Task: estimate the HSE06 hybrid DFT result for Mg2Cd3TeS4 (Cmc21).
Answer: calculated minimum vertical gap between the valence and conduction bands 2.53 eV

Task: estimate the HSE06 hybrid DFT result for C8H9N3S (P21).
Answer: calculated minimum vertical gap between the valence and conduction bands 4.47 eV and calculated band gap with SOC 4.43 eV

Task: estimate the HSE06 hybrid DFT result for CdZn2(PO4)2 (P-1).
Answer: calculated minimum vertical gap between the valence and conduction bands 5.01 eV and calculated band gap with SOC 4.75 eV

Task: estimate the HSE06 hybrid DFT result for CsTlGeS3 (P-1).
Answer: calculated minimum vertical gap between the valence and conduction bands 2.94 eV, calculated band gap with SOC 2.61 eV and calculated smallest direct gap including spin–orbit coupling (SOC) 2.86 eV

Q: What does HSE06+D3 give for Ba2Cu2ZrS5 (C2/m)?
A: The calculated minimum vertical gap between the valence and conduction bands is 1.15 eV, the calculated band gap with SOC is 0.87 eV, the D_calc is 5.13 g cm⁻³ and the E_hull (compound itself excluded from the hull) is -30 meV atom⁻¹.

Task: estimate the HSE06 hybrid DFT result for CdSeO3 (P21/c).
Answer: calculated minimum vertical gap between the valence and conduction bands 5.14 eV and calculated band gap with SOC 5.14 eV

Task: estimate the HSE06 hybrid DFT result for ZrMo2O8 (zirconium molybdenum oxide) (C2/m).
Answer: calculated minimum vertical gap between the valence and conduction bands 4.44 eV and calculated band gap with SOC 4.29 eV

Task: estimate the r2SCAN meta-GGA result for RbPaWO6 (Imma).
Answer: calculated minimum vertical gap between the valence and conduction bands 2.36 eV and calculated band gap with SOC 2.10 eV

Task: estimate the HSE06 hybrid DFT result for garnet-type Sr3Y2Ge3O12.
Answer: calculated minimum vertical gap between the valence and conduction bands 5.06 eV, calculated band gap with SOC 5.06 eV, D_calc 5.01 g cm⁻³ and E_hull (compound itself excluded from the hull) -38 meV atom⁻¹

Q: What does r2SCAN+rVV10 give for C10H8MnO6 (C2/c)?
A: The calculated minimum vertical gap between the valence and conduction bands is 1.90 eV.

Task: estimate the HSE06+D3 result for (SF3)(BF4) (P-4).
Answer: calculated minimum vertical gap between the valence and conduction bands 7.78 eV, D_calc 2.07 g cm⁻³ and E_hull (compound itself excluded from the hull) 10 meV atom⁻¹

Task: estimate the HSE06 hybrid DFT result for LiBa6ScTe4S6 (P-3).
Answer: calculated minimum vertical gap between the valence and conduction bands 1.13 eV

Task: estimate the HSE06 hybrid DFT result for NaSbTeSe (R3m).
Answer: calculated minimum vertical gap between the valence and conduction bands 1.61 eV

Task: estimate the r2SCAN meta-GGA result for ZnWN2 (zinc tungsten nitride) (P63/mmc).
Answer: calculated minimum vertical gap between the valence and conduction bands 1.80 eV

Task: estimate the r2SCAN meta-GGA result for ordered Ga0.75Al0.25P (I-42m).
Answer: calculated minimum vertical gap between the valence and conduction bands 1.93 eV

Q: What does HSE06 hybrid DFT give for CsMgCl3·6H2O (C2/c)?
A: The calculated minimum vertical gap between the valence and conduction bands is 6.40 eV and the calculated band gap with SOC is 6.36 eV.

Task: estimate the HSE06 hybrid DFT result for LiBaTeF (P4/nmm).
Answer: calculated minimum vertical gap between the valence and conduction bands 3.38 eV, calculated band gap with SOC 3.09 eV, D_calc 4.88 g cm⁻³ and E_hull (compound itself excluded from the hull) 56 meV atom⁻¹

Task: estimate the HSE06 hybrid DFT result for Na2MoF5 (sodium molybdenum fluoride) (C2/c).
Answer: calculated minimum vertical gap between the valence and conduction bands 4.02 eV

Task: estimate the r2SCAN+rVV10 result for CuC4N2H4Cl2 (C2/m).
Answer: calculated minimum vertical gap between the valence and conduction bands 1.48 eV

Q: What does HSE06 hybrid DFT give for CuCr2PuO8 (copper chromium plutonium oxide) (Cmmm)?
A: The calculated minimum vertical gap between the valence and conduction bands is 0.82 eV.

Task: estimate the HSE06 hybrid DFT result for Cu3AuTiS4 (copper gold titanium sulfide) (P-43m).
Answer: calculated minimum vertical gap between the valence and conduction bands 2.28 eV, D_calc 5.53 g cm⁻³ and E_hull (compound itself excluded from the hull) 73 meV atom⁻¹

Task: estimate the r2SCAN+rVV10 result for CsLuCoSe3 (cesium lutetium cobalt selenide) (Cmcm).
Answer: calculated minimum vertical gap between the valence and conduction bands 0.99 eV

Q: What does r2SCAN meta-GGA give for Sm(OH)2Cl (Pnma) (remark: 4f levels left out)?
A: The calculated minimum vertical gap between the valence and conduction bands is 5.23 eV.

Task: estimate the r2SCAN meta-GGA result for BaCa2Ti2H14 (barium calcium titanium hydride) (I4/mmm).
Answer: calculated minimum vertical gap between the valence and conduction bands 2.55 eV